Calculated properties

formula; symmetry; functional; unit cell volume [Å³]; number of formula units Z
orthorhombic K4IBrCl2F4; Amm2; DFT-LDA; 506.0; 2
Sr4HfTiO8; Cmmm; SevenNet-0 (machine-learned potential); 411.8; 2